Formula & Symmetry & System & Functional & Remark & Result \\
\hline
orthorhombic Ni$_{13}$Cu$_3$ & No. 38 & - & r²SCAN + SOC & - & bound on the energy product 65 kJ/m³; spin magnetisation 0.57 T \\
hexagonal Xe & No. 194 & - & HSE06+D3 & - & volume 72.1 Å³/atom \\
KAl2VO6 & C2/c & - & r2SCAN & - & electron density of states mass 8.8 m_e; effective density of conduction states at 300 K 6.6e+20 per cm³; distance to the next conduction band 0.00 eV; hole mass 13 m_e; hole density of states mass 13 m_e; effective density of valence states at 300 K 1.2e+21 per cm³ \\
orthorhombic Ba$_8$Sr & No. 63 & - & r2SCAN & - & bulk modulus 9 GPa \\
tetragonal BaPt$_2$GeSi & No. 129 & - & r2SCAN & - & reflectance (450 nm) 51 %; reflectance (550 nm) 61 %; reflectance (633 nm) 60 %; reflectance (650 nm) 61 % \\
rhombohedral Ni$_2$HfGeO$_6$ & No. 146 & - & r²SCAN+U & - & energy above hull 88 meV/atom; density 7.47 g/cm³; formation energy with spin-orbit coupling -2.191 eV/atom \\
cubic TiSiO$_4$(100) slab & No. 216 & top layer half a layer of O, then Ti, from the bulk band edges & HSE06 & - & surface electron affinity 2.67 eV \\
tetragonal TaO$_2$ & No. 88 & - & r²SCAN + SOC & The undoped crystal's own electrons and holes change the coefficient by 10 μV/K or more up to 10¹⁸ per cm³ at 300 K, up to 10²⁰ at 600 K and up to 10²⁰ at 900 K, and the second set's often at heavier doping and lower temperature too. Those values, of which some even have their sign reversed, hang on the gap, and on giving electrons and holes the same relaxation time. r2SCAN usually makes a gap too narrow. HSE06 gives these bands a gap of 1.07 eV & undoped Seebeck coefficient with scattering by density of states (300 K) -645 μV/K; undoped Seebeck coefficient with scattering by density of states (600 K) -344 μV/K; undoped Seebeck coefficient with scattering by density of states (900 K) -251 μV/K \\
C2H6K3O8P & P-1 & - & r²SCAN+rVV10 shifted to the HSE06 gap & - & onset of direct absorption at 1 per μm 7.00 eV; calculated onset above band gap 0.34 eV; onset of direct absorption at 10 per μm 7.83 eV; direct absorption at 589 nm 0.00 per μm; efficiency of an ideal solar cell 0.5 μm thick by direct absorption 0.0 % \\
tetragonal Na$_3$NpF$_8$ & No. 139 & - & r²SCAN+U & - & energy above hull 0.0 meV/atom; density 4.86 g/cm³ \\
monoclinic Ta$_2$VFe$_2$Co & No. 12 & - & r2SCAN & doubtful & density of states within about 0.4 eV of the Fermi level 0.997 states/eV per atom; spin polarisation near the Fermi level -9.05 %; highest zone-centre vibration of the computed cell 380.8 cm⁻¹; largest spin moment on one atom 2.328 μB; energy of mixing from Ta2VFe3 and Ta2VCo3 in the R-3m structure 19.84 meV/atom \\
tetragonal BaHfN$_2$(100) slab & No. 129 & top layer BaHfN$_2$, then BaHfN$_2$, from the bulk band edges & r2SCAN & - & surface ionization energy 2.93 eV \\